r²SCAN gives ZnSn2F6 in P21/c a static dielectric constant κ of 7.6.
rev-vdW-DF2 predicts that HfPtS4 in C2/m (remark: doubtful) has a mh* (harmonic average over directions) of 1.005 m0.